Al₂Cr₃TaC₂ in P3m1 by r²SCAN => average QTAIM charge of Ta 0.91 e, average QTAIM charge of Cr 0.65 e, average QTAIM charge of Al 0.19 e, average QTAIM charge of C -1.62 e
In₅Pt₂Sr in Immm by r²SCAN => average QTAIM charge of Sr 1.45 e, average QTAIM charge of Pt -1.43 e, average QTAIM charge of In 0.28 e
Al₃ZnSr₄ in Pmm2 by r²SCAN => average QTAIM charge of Sr 1.27 e, average QTAIM charge of Zn -1.70 e, average QTAIM charge of Al -1.13 e
C₇H₁₁NO₇ in P2₁ by r2SCAN+rVV10 => average QTAIM charge of C 0.84 e, average QTAIM charge of H 0.36 e, average QTAIM charge of O -1.24 e, average QTAIM charge of N -1.17 e